vdW-DF2 gives Nb5Ag3 (#35) a density of states within about 0.2 eV of the Fermi level of 0.838 states/eV per atom.
HSE06 gives a (11-20)-oriented Co2NiCu surface (#160) (t_film = 6.2 Å) a density of states within about 0.2 eV of the Fermi level of 0.202 states/eV per atom, a spin polarisation near the Fermi level of 22.68 % and a largest spin moment on one atom of 2.255 μB.
GGA-PBEsol gives ordered Mg0.5Zn1.5LaAl2 (#115) a density of states within about 0.2 eV of the Fermi level of 0.303 states/eV per atom, a shear modulus (Hill average) of 47.77 GPa, a Young's modulus (Hill average) of 117.4 GPa, an elastic constant C11 of 124.0 GPa, an elastic constant C12 of 36.53 GPa and an elastic constant C13 of 54.07 GPa.
GGA-PBEsol predicts that Rb2PdPtO4 (#38) (-2.4% equibiaxial strain in (100)) has a density of states within about 0.2 eV of the Fermi level of 0.742 states/eV per atom, an energy relative to the unstrained cell of 5.589 meV/atom and a mean in-plane stress, positive in tension of -1.567 GPa.
HISS gives a (100)-oriented film of PdAu4Ag3 (~10 Å slab cut parallel to {110} of the tetragonal parent structure, with Li occupying the outermost Ag sites) a density of states within about 0.2 eV of the Fermi level of 0.226 states/eV per atom.
LDA gives V2MoGe2 (#127) ((110) plane strained biaxially by +2%, remaining dimensions unchanged) a density of states within about 0.2 eV of the Fermi level of 0.968 states/eV per atom.
r²SCAN predicts that Ta2Zr2GeSi (P4mm) has a density of states within about 0.2 eV of the Fermi level of 0.629 states/eV per atom.
OFR2 predicts that TaFe7 (#225) (constrained to the TaPd7 lattice) has a density of states within about 0.2 eV of the Fermi level of 1.345 states/eV per atom, a spin polarisation near the Fermi level of -80.58 % and a largest spin moment on one atom of 3.035 μB.
SCAN predicts that Pt5NiZn4 (#123) has a density of states within about 0.2 eV of the Fermi level of 0.360 states/eV per atom and a largest spin moment on one atom of 1.051 μB.
r²SCAN predicts that B4AlSb3As2 (Imm2) (+2.25% uniaxial strain along [001]) has a density of states within about 0.2 eV of the Fermi level of 0.063 states/eV per atom, an energy relative to the unstrained cell of 4.157 meV/atom and a uniaxial stress, positive in tension of 3.293 GPa.
LDA gives Y2ZrN3 (#139) a density of states within about 0.2 eV of the Fermi level of 0.182 states/eV per atom.
LDA predicts that VO2 (#186) has a density of states within about 0.2 eV of the Fermi level of 0.693 states/eV per atom, a spin polarisation near the Fermi level of 96.72 % and a largest spin moment on one atom of 0.945 μB.